{"compound": "C4 Hf3 Ta1", "space_group": "Pm-3m", "method": "r2SCAN", "bulk elastic modulus [GPa]": 277}
{"compound": "Cu1 In2 Li1 Te4", "space_group": "I-4", "system": "(101) facet", "method": "r2SCAN", "surface energy σ [J/m²]": 0.37}
{"compound": "Cr4 In1 Mg1 Se8", "space_group": "F-43m", "system": "(100) facet, half a layer of In termination above 2 Se", "method": "r2SCAN", "work function Φ [eV]": 5.04}
{"compound": "C6H4BrNO2Pb", "space_group": "C2/c", "method": "r²SCAN+rVV10", "6p orbital population per Pb atom (occupied states)": 1.1, "mean energy of the filled lead 6p states measured from the valence band edge [eV]": -2.53, "2p orbital population per C atom (occupied states)": 2.7, "mean energy of the filled carbon 2p states measured from the valence band edge [eV]": -5.18, "2p orbital population per O atom (occupied states)": 4.7, "mean energy of the filled oxygen 2p states measured from the valence band edge [eV]": -3.39}
{"compound": "K3 La2 O6 Pr1", "space_group": "C2/m", "method": "r2SCAN", "average Bader volume of K [Å³]": 20.0, "average Bader volume of La [Å³]": 19.4, "average Bader volume of Pr [Å³]": 18.2, "average Bader volume of O [Å³]": 17.4}
{"compound": "Nb2 Ru1", "space_group": "P4/mmm", "method": "HSE06", "calculated bandgap energy [eV]": 0.00}
{"compound": "KGaH2", "space_group": "Cmcm", "system": "electrons", "method": "HSE06+SOC", "maximum power factor divided by relaxation time at 300 K with a Seebeck coefficient magnitude of at least 100 μV/K [×10¹⁰ W/(m K² s)]": 4.7, "maximum power factor divided by relaxation time at 600 K with a Seebeck coefficient magnitude of at least 100 μV/K [×10¹⁰ W/(m K² s)]": 15, "maximum power factor divided by relaxation time at 900 K with a Seebeck coefficient magnitude of at least 100 μV/K [×10¹⁰ W/(m K² s)]": 33}
{"compound": "thallium indium sulfide", "space_group": "R-3m", "method": "r2SCAN", "electron effective mass [m_0]": 0.27}
{"compound": "SrErInCl6", "space_group": "P-31c", "method": "HSE06", "remark": "4f levels left out", "calculated smallest direct band-gap energy Eg,dir [eV]": 4.56}
{"compound": "Al2 Cu1 F2 O7 Si2", "space_group": "Pnma", "method": "r2SCAN", "1D u_rms(Cu) at 0 K [angstrom]": 0.040, "1D u_rms(Al) at 0 K [angstrom]": 0.042, "1D u_rms(Si) at 0 K [angstrom]": 0.038, "1D u_rms(O) at 0 K [angstrom]": 0.051, "1D u_rms(F) at 0 K [angstrom]": 0.056}
{"compound": "Cd1 Pt1 Rh2", "space_group": "Cmmm", "system": "using the PtRh2Zn cell parameters", "method": "HSE06", "calculated bandgap energy [eV]": 0.00}
{"compound": "Cu2 Ir1 Ni1", "space_group": "C2/m", "method": "r2SCAN", "electric field gradient (EFG) Vzz at nickel nuclei [×10²¹ V/m²]": -5.22, "EFG asymmetry (Ni)": 0.13, "Ni quadrupolar coupling magnitude [MHz]": 20.5, "position of the highest-frequency peak in the nickel NQR spectrum [MHz]": 10.3, "electric field gradient (EFG) Vzz at copper nuclei [×10²¹ V/m²]": 1.51, "EFG asymmetry (Cu)": 0.80}
{"compound": "Ba3 Cd3 Ga6 Li2 Zn1", "space_group": "C2", "method": "r2SCAN", "calculated bandgap energy [eV]": 0.00}
{"compound": "Hf8 N1", "space_group": "P-3m1", "system": "(10-10) facet", "method": "r2SCAN", "surface energy σ [J/m²]": 2.13}
{"compound": "CsKCd2As2", "space_group": "C2/m", "method": "PBEsol", "volume per atom [Å³ per atom]": 31.6}
{"compound": "F2 Hg1 O2 Pb2", "space_group": "C2/m", "method": "r2SCAN", "electron effective mass at 23° from [101] [m_0]": 0.58, "electron effective mass along the b axis [m_0]": 0.73, "electron effective mass at 13° from [10−1] [m_0]": 0.88}
{"compound": "F6 Hg3 Re1", "space_group": "C2/m", "method": "r²SCAN+rVV10", "volume per atom [Å³ per atom]": 16.3}
{"compound": "Al4 Cd1 S1 Sb4", "space_group": "R3m", "system": "(01-120) facet, CdS termination above Al4Sb4, from the bulk band edges", "method": "HSE06", "surface ionization potential [eV]": 5.30}
{"compound": "monoclinic lithium zirconium oxide", "method": "r2SCAN", "average Bader volume of Li [Å³]": 3.1, "average Bader volume of Zr [Å³]": 9.8, "average Bader volume of O [Å³]": 14.9}
{"compound": "Sr3ZnSb2O9", "space_group": "P-3m1", "system": "electrons", "method": "r²SCAN+SOC", "Seebeck coefficient (1e+18 cm⁻³ doping, 900 K) [μV K⁻¹]": -456, "Seebeck coefficient (1e+19 cm⁻³ doping, 900 K) [μV K⁻¹]": -262, "Seebeck coefficient (1e+20 cm⁻³ doping, 900 K) [μV K⁻¹]": -101}
{"compound": "LaGaO3", "space_group": "P4/mbm", "experiment": "LaGaO3 (perovskite, Pnma): density = 7.208 g/cm³ (from unit-cell volume)", "method": "r2SCAN", "density [g/cc]": 7.25, "cohesive energy [eV/atom]": 6.00}
{"compound": "B6 Ba7 Ir1 O18", "space_group": "R-3", "method": "r2SCAN", "1D u_rms(Ba) at 0 K [angstrom]": 0.039, "1D u_rms(Ir) at 0 K [angstrom]": 0.028, "1D u_rms(B) at 0 K [angstrom]": 0.054, "1D u_rms(O) at 0 K [angstrom]": 0.061}
{"compound": "CoNiPd4Si3", "space_group": "Amm2", "system": "double counting: fixed, bands: pbesol, kelvin: 600", "method": "PBEsol+DMFT at 600 K with a fixed double counting, paramagnetic", "paramagnetic DMFT band gap [eV]": 0.0, "DMFT mass renormalization": 2.13, "Sommerfeld constant per formula unit calculated within DMFT [mJ/(mol K²)]": 33.0, "largest PM-state long-lived site magnetic moment along one axis calculated with DMFT [Bohr magnetons]": 0.93, "largest single-axis instantaneous local moment from dynamical mean-field theory [Bohr magnetons]": 1.57}
{"compound": "Ag1 F6 Ti1", "space_group": "P-1", "system": "ε_biax = +1% in the (001) plane", "method": "HISS", "frequency of the lowest Γ-point optical mode (negative values denote imaginary frequencies) [cm⁻¹]": 34.47}